Simulation summary

When Mn2CoSi3 in Cmmm is calculated with DFT-PBEsol (remark: not the ground state), the total spin moment is 3.96 μB/formula unit.
We ran optB86b-vdW on Fe2Pd in Fd-3m and found that its total spin moment is 4.91 μB/formula unit.
We ran DFT-r2SCAN on Al2Pd3Eu in P6/mmm, No. 191 and found that its total spin moment is 7.06 μB/formula unit.
When AlFe in Pm-3m, No. 221 is calculated with DFT (LDA) (remark: other calculations of this phase find no net moment), the total spin moment is 0.70 μB/formula unit.
When MoWOF8 in Cm is calculated with MS2 (remark: another spin order may be lower), the total spin moment is 2.00 μB/formula unit.
We ran DFT-HSE06 on KBS2O8 in C2, No. 5 and found that its total spin moment is 0.00 μB/formula unit.
When Sr4PbTaN3 in P21 is calculated with DFT-r2SCAN, the total spin moment is 0.00 μB/formula unit.
When PdMg3 in Pnma, No. 62 is calculated with DFT-PBE, the total spin moment is 0.00 μB/formula unit.
We ran DFT-PBE on CsBaCl3 in P213 and found that its total spin moment is 0.00 μB/formula unit.
When PuRb2Cl6 in P-3m1, No. 164 is calculated with DFT-r2SCAN (remark: another spin order may be lower), the total spin moment is 4.00 μB/formula unit.
When WTaCsN4 in P6_3, No. 173 is calculated with DFT-r2SCAN, the total spin moment is 0.00 μB/formula unit.
When Sc2MgBe in Fm-3m is calculated with DFT-r2SCAN, the total spin moment is 0.00 μB/formula unit.